Computed values

| Compound | Space group | Functional | Result |
|---|---|---|---|
| K2Se2O7 | C2/c | DFT (r2SCAN) | electronic permittivity 2.50; ionic permittivity 3.44; refractive index 1.58; birefringence 0.068; reflectance below the gap 0.051; electronic polarisability 14.4 Å³ per formula unit |
| Ba5Nb3O13 | P63/m | HSE06, on the structure from r2SCAN | electronic permittivity 3.09 |
| PtSnTe | P213 | DFT (r2SCAN) | electronic permittivity 28.8; ionic permittivity 8.10; refractive index 5.37; birefringence 0.000; reflectance below the gap 0.471; electronic polarisability 15.1 Å³ per formula unit |
| CdBeS2 | Pna21 | DFT (r2SCAN) | electronic permittivity 5.31; ionic permittivity 3.45; refractive index 2.30; birefringence 0.061; reflectance below the gap 0.156; electronic polarisability 10.8 Å³ per formula unit |
| Ca2Ag3AsO6 | C2/m | DFT (r2SCAN) | electronic permittivity 4.87; ionic permittivity 3.77; refractive index 2.21; birefringence 0.014; reflectance below the gap 0.142; electronic polarisability 23.3 Å³ per formula unit |
| RhV3S6 | P-1 | hybrid DFT (HSE06) | electronic permittivity 14.6; refractive index 3.82; birefringence 0.591; reflectance below the gap 0.342; electronic polarisability 32.7 Å³ per formula unit |
| SbTeI | C2/m | hybrid DFT (HSE06) | electronic permittivity 10.4; refractive index 3.23; birefringence 1.049; reflectance below the gap 0.277; electronic polarisability 19.4 Å³ per formula unit |
| W3MoSe4S4 | P-6m2 | hybrid DFT (HSE06) | electronic permittivity 11.2; refractive index 3.34; birefringence 1.340; reflectance below the gap 0.291; electronic polarisability 42.8 Å³ per formula unit |
| WAs14O24 | P1 | r2SCANh | electronic permittivity 3.10; lowest optical vibration at Γ 25 cm⁻¹; highest vibration at Γ, with the longitudinal shift 1035 cm⁻¹ |
| Cs2LiVS4 | Fddd | hybrid DFT (HSE06) | electronic permittivity 3.57; refractive index 1.89; birefringence 0.095; reflectance below the gap 0.095; electronic polarisability 26.4 Å³ per formula unit |
| InCrSe3 | Pnma | hybrid DFT (HSE06) | electronic permittivity 7.23; refractive index 2.69; birefringence 0.291; reflectance below the gap 0.210; electronic polarisability 20.9 Å³ per formula unit |
| K2LaCl5 | Pnma | r2SCAN and r2SCAN+rVV10 | electronic permittivity 2.90; ionic permittivity 3.96; refractive index 1.70; birefringence 0.025; reflectance below the gap 0.067; electronic polarisability 20.3 Å³ per formula unit |